{"formula": "TlZnInCl4", "sg": "#11", "xc": "r2SCAN+rVV10", "linear pressure coefficient of Eg [meV/GPa]": -131, "calculated dE_g/d ln V [eV]": 2.34, "calculated direct-gap volume deformation potential aV [eV]": 1.96, "bulk modulus B [GPa]": 17.8}
{"formula": "CuAuF4", "sg": "#12", "xc": "HSE03", "magnetic moment per atom [μ_B/atom]": 0.00}